Within r2SCAN meta-GGA, cubic lutetium indium fluoride (LuInF6) [Fm-3m] is found to have a shortest In–F bond length of 2.07 Å and a shortest Lu–F bond length of 2.13 Å.
Within r2SCAN+rVV10, triclinic C22H34MnN6O12 [P-1] is found to have a nitrogen 2p occupation number per atom of 3.4, a barycentre of the filled part of the N 2p band referenced to the valence band edge Ev of -6.45 eV, a hydrogen 1s occupation number per atom of 0.5, a barycentre of the filled part of the H 1s band referenced to the valence band edge Ev of -7.81 eV, a manganese 3d occupation number per atom of 5.2 and a barycentre of the filled part of the Mn 3d band referenced to the valence band edge Ev of -1.92 eV.
tetragonal SrCrPO2 [P4/mmm] (at a pressure of 4 GPa) was studied in mBEEF, where its electronic DOS in a window of about ±0.2 eV centered on the Fermi energy equals 0.631 states/eV per atom.
Within HSE06 with spin–orbit coupling, holes in L-SbOF [Pnma] is found to have a Seebeck coefficient at room temperature and a carrier concentration of 1e+18 cm⁻³ of 533 μV/K, a Seebeck coefficient at room temperature and a carrier concentration of 1e+19 cm⁻³ of 336 μV/K, a Seebeck coefficient at room temperature and a carrier concentration of 1e+20 cm⁻³ of 150 μV/K and a Seebeck coefficient at room temperature and a carrier concentration of 1e+21 cm⁻³ of 37 μV/K.
Within r2SCAN meta-GGA, Nb4GaAl [P4/mcc] is found to have a shear modulus of 105 GPa, an elastic modulus of 262 GPa, a Poisson coefficient of 0.25, a ρ_calc of 7.53 g/cm3, a bulk modulus of elasticity of 172 GPa and a universal elastic anisotropy (AU) of 0.22.
Within r2SCAN meta-GGA, NiSi2(110)/Si(110) interface with Se substituted for Si (0.8×10¹⁴ cm⁻²) (remark: an idealized interface; this method failed its lab check) is found to have a dopant segregation energy (interface minus Si bulk) of -1.11 eV, a dopant energy at the interface relative to that in bulk NiSi2 of -1.19 eV and a change in electron barrier height upon doping of -0.06 eV.
orthorhombic PbBe2Si2O7 [Pmn21] was studied in r2SCAN meta-GGA, where its ΔEf equals -2.75 eV per atom.
Within r2SCAN meta-GGA, orthorhombic ordered Ba0.5Ca0.5Ga2O4 [Imm2] (600 K) is found to have a 50% thermal conductivity accumulation frequency at 100 nm grain size of 56 cm^-1 and a 90% thermal conductivity accumulation frequency at 100 nm grain size of 266 cm^-1.
tetragonal Ag2ZnGeTe4 [I-4] was studied in r2SCAN+rVV10, where its lattice thermal conductivity along the a axis at room temperature from the Boltzmann transport equation with r2SCAN equals 1.21 W/m·K, its lattice thermal conductivity along the b axis at room temperature (BTE, r2SCAN) equals 1.21 W/m·K, its κL along c at room temperature (r2SCAN-BTE) equals 1.15 W/m·K, its cutoff MFP giving half of the total lattice thermal conductivity at room temperature by the BTE with the r2SCAN meta-GGA equals 38.8 nm, its isotope-pure κph at room temperature, averaged over directions (BTE, r2SCAN) equals 1.20 W/m·K and its 4-phonon to total scattering rate ratio for heat-carrying modes (phonon BTE, r2SCAN, 300 K) equals 28.0 %.
monoclinic Sc-Ir-Ga compound ScIrGa2 [P21/m] was studied in r2SCAN meta-GGA, where its interband imaginary permittivity ε″ at 3 eV equals 13 and its interband imaginary permittivity ε″ at 5 eV equals 8.9.
Within r2SCAN meta-GGA, orthorhombic La-Cu-Ag compound La2Cu2Ag [Cmmm] is found to have a C44 of 16.4 GPa, a C55 of 25.7 GPa and a C66 of 17.1 GPa.
A defect pair of H in an interstitial position and H in an interstitial position in cubic magnesium oxide (MgO) [Fm-3m] was studied in PBE0, where its binding energy of the complex for H_i[+1] + H_i[+1] ⇌ (H_i-H_i)[+2] (isolated defects minus complex) equals -0.34 eV, its binding energy of the complex for H_i[-1] + H_i[+1] ⇌ (H_i-H_i)[0] (isolated defects minus complex) equals 2.39 eV and its binding energy of the complex for H_i[-1] + H_i[-1] ⇌ (H_i-H_i)[-2] (isolated defects minus complex) equals -0.03 eV.